Simulation summary

Within r2SCAN, rhombohedral ordered Ba0.25Sr0.25Ca0.5Zr0.5Ti0.5O3 (R3m) is found to have a unit cell volume (hexagonal axes) of 791.4 Å³ and a number of atoms in the cell of 60. monoclinic ordered Al0.25In0.75P (Cm) was studied in PBEsol, where its unit cell volume equals 383.8 Å³ and its number of atoms in the cell equals 16. Within PET-OMat-S (machine-learned potential), rhombohedral LaV2BiO6 (R32) is found to have a unit cell volume (hexagonal axes, Z = 3) of 375.3 Å³ and a volume per atom of 12.51 Å³. rhombohedral Zr2AlN (R-3m) was studied in r2SCAN, where its unit cell volume (hexagonal axes) equals 197.0 Å³, its number of formula units Z equals 3 and its volume per atom equals 16.41 Å³.